Simulation summary

| Crystal | Symmetry | System | Theory | Result |
|---|---|---|---|---|
| BeSiAsP | #9 | silicon-site niobium (Nb_Si) | r²SCAN with HSE06 band edges | (0/1+) thermodynamic transition level above the valence band edge 0.46 eV; (0/1+) thermodynamic transition level below the conduction band edge 1.25 eV; (1-/0) thermodynamic transition level above the valence band edge 1.26 eV; (1-/0) thermodynamic transition level below the conduction band edge 0.45 eV |
| SrAuCuSi2 | #119 | +1.6% [001] uniaxial strain | MS2 | electronic density of states near the Fermi level (within about 0.2 eV) 0.301 states/eV per atom |
| U4Ir7Be6 | #229 | - | r2SCAN meta-GGA | atomic volume 15.2 Å³ per atom |
| CaLaMnNbO6 | #7 | - | r²SCAN+U | formation energy relative to the convex hull 0.0 meV atom⁻¹; density 5.48 g/cm3 |